1. C26H24CuF2N4O8 in P-1: r²SCAN+rVV10 separation of the two highest valence bands in the VBM spin channel 0.58 eV, depth of the opposite-spin valence-band top below the VBM 0.32 eV
2. SrY2O4 in Fd-3m, electrons: HSE06 + SOC (S²σ/τ)_max at T = 300 K 2.7 ×10¹⁰ W/(m K² s), (S²σ/τ)_max at T = 600 K 11 ×10¹⁰ W/(m K² s), (S²σ/τ)_max at T = 900 K 25 ×10¹⁰ W/(m K² s)